r2SCAN+DMFT at 600 K with a fixed double counting predicts that orthorhombic Co2GeNSr (Cmcm) has a magnetic ions' share of the states at the poorer edge of the gap by DMFT, taken as 0 if there is no gap or a wide band sets it of 0.00 %.

PBEsol+DMFT at 600 K with a fixed double counting gives Li2Fe3ScTe6 (P-31m) (double counting: fixed, bands: pbesol, kelvin: 600) a magnetic ions' share of the states at the poorer edge of the gap by DMFT, taken as 0 if there is no gap or a wide band sets it of 0.00 % and a mean lasting moment of the Fe atoms by DMFT of 2.90 μB.